First-principles data

| Compound | Space group | Theory | Volume of the unit cell (Z = 4) [Å³] |
|---|---|---|---|
| Li2 Na1 Pb1 | Fm-3m | revPBE | 368.8 |